Compound  Symmetry  Theory  Conventional cell volume [Å³]  Number of formula units Z  Volume per atom [Å³]
orthorhombic NbO₄Ti  Cmmm, #65  r2SCAN+U  135.1  2  11.26